Calculated properties

crystal	space group	case	theory	remark	result
AlB2-type B₂Hf	-	-	PBEsol with spin–orbit coupling	-	plasma energy (a) 4.6 eV; plasma energy (c) 4.3 eV
Ag₂Au₃Ba₈	Cmmm	-	r2SCAN meta-GGA	-	states at the Fermi level 0.87 per eV per atom
Ca₇Cl₂H₁₂	P6̄	at 300 kelvin	r2SCAN meta-GGA	-	frequency below which heat is carried in 100 nm grains (50%) 107 cm-1; frequency below which heat is carried in 100 nm grains (90%) 176 cm-1
TeZr₂	C2/m	-	r2SCAN meta-GGA	-	resistivity times mean free path along worst axis 36.1 ×10⁻¹⁶ Ω m²
Ca4P6O19	P-1	interstitial Li, in the growth that favours it most	r2SCAN with HSE06 band edges	further charges may be stable	formation energy with Fermi level at valence band top (charge +1) -2.78 eV
Cr(HSeO3)(SeO3)·2H2O	Pc	-	r2SCAN+U+rVV10	-	electrons per atom (filled shells, O 2p) 4.9; band centre from the valence band top (filled shells, O 2p) -3.94 eV
Nb₂O₁₂Sc₅	C2/m	-	BEEF-vdW	-	formation energy -3.22 eV/atom
MoSeTe/WTe₂ bilayer	-	-	r2SCAN+rVV10 with HSE06 band edges	-	electron barrier from the lower sheet into the upper 0.167 eV
amorphous Al₁₂.₄Ta₁₀.₈Si₁₀.₄O₆₆.₄	-	-	r2SCAN meta-GGA	a learned potential made the glass	formation energy -2.980 eV/atom
Cr2O5	Cmcm	-	HSE06 hybrid DFT	-	calculated least direct gap 3.18 eV
La₀.₅Y₀.₅ScO₃–Y₀.₅Bi₀.₅ScO₃ heterointerface on SrTiO₃(001)	-	-	a dielectric-dependent hybrid with spin–orbit coupling	this method failed a lab check: barrier for electrons	electron barrier from the first layer into the second -1.284 eV
AuRbSSe₂U	C2/m	-	r2SCAN+rVV10	-	electron mass (along b) 6.0 m_e
HfSSe₃Ti	Pm	two-dimensional crystal, 3-layer slab	DFT-LDA	-	work function 5.67 eV
Rh₄VZn₃	Pmmm	-	r2SCAN meta-GGA	-	magnon bandwidth 233 meV
CoSSb	P2₁3	-	r2SCAN meta-GGA	signs depend on the cell's orientation	piezoelectric stress coefficient (e14) -0.10 C/m²
As₂Be	C2/c	Si substitutional on As, 8f site at (0.24, 0.31, 0.25)	DD-RSH-CAM	-	transition level above valence band (0/-1) 0.03 eV; transition level below conduction band (0/-1) 0.98 eV
zinc-blende AsGa	F4̄3m	Sb substitutional on Ga	DD-RSH-CAM	-	transition level above valence band (+2/+1) 0.88 eV; transition level below conduction band (+2/+1) 0.65 eV; transition level above valence band (+1/0) 1.21 eV; transition level below conduction band (+1/0) 0.32 eV
In2Te5(II)	C2/c	sheet, 1 layer	r2SCAN+D3(BJ)	doubtful: the cells may differ in a second way, such as a distortion that only some of them made, so their differences needn't come from the stated change	cleavage energy 0.30 J/m2
Tl2Ir2O7	Imma	(101) surface	r2SCAN meta-GGA	-	surface energy 1.20 J/m2
ILi₆O₅Sb	F4̄3m	-	SevenNet-l3i5 (machine-learned potential)	-	bulk modulus 51 GPa
CsRb₁₄Tl₂₇	P6̄2m	-	r2SCAN meta-GGA	-	nearest neighbours (Tl–Tl) 3.12 Å; nearest neighbours (Rb–Tl) 3.77 Å; nearest neighbours (Cs–Tl) 4.25 Å
ordered Fe₃Sn₀.₅Si₀.₅	P4/mmm	-	r2SCAN meta-GGA	-	magnetic moment 1.89 μB/atom
AuCuLi₂Te₂	P6̄m2	-	MACE-MPA-0 (machine-learned potential)	-	lowest optical phonon at the zone centre (negative if imaginary) -82.12 cm⁻¹
CaPu2Se4	I-42d	-	r2SCAN meta-GGA	-	electron mass (in the ab plane) 19 m_e; electron mass (along c) 19 m_e